First-principles data

At the r²SCAN+rVV10 level, a film of tetragonal CuGaSe₂ (110) on cubic Ge (110) (remark: this method missed its lab check) shows a conduction offset (film less substrate) of -0.27 eV.